Computed values

According to r²SCAN, La4PdCu3 intermetallic (#25) has an energy above hull of 16 meV/atom, a cohesive energy of 4.26 eV/atom, a states at Fermi level of 0.83 per eV per atom, an unenhanced Sommerfeld coefficient of 15.76 mJ/(mol K²) and a density of 7.00 g/cm³. At the PET-MAD, harmonic, at constant volume, on a structure that the potential relaxed and DFT didn't level, Nb3Rh2As2 (niobium rhodium arsenide) (#11) shows a harmonic heat capacity at 298 K by a learned potential of 163.8 J/(mol K). At the r²SCAN level, MnPa4O10 (manganese protactinium oxide) (#87) shows an energy above hull of 0.0 meV/atom, a cohesive energy of 7.44 eV/atom, a states at Fermi level of 0.40 per eV per atom, an unenhanced Sommerfeld coefficient of 14.1 mJ/(mol K²), a density of 9.71 g/cm³ and a formation energy with spin-orbit coupling of -3.650 eV/atom. At the r²SCAN level, TiVMo (P3m1) shows an energy above hull of 24 meV/atom, a cohesive energy of 5.07 eV/atom, a states at Fermi level of 0.85 per eV per atom, an unenhanced Sommerfeld coefficient of 6.03 mJ/(mol K²) and a density of 7.12 g/cm³.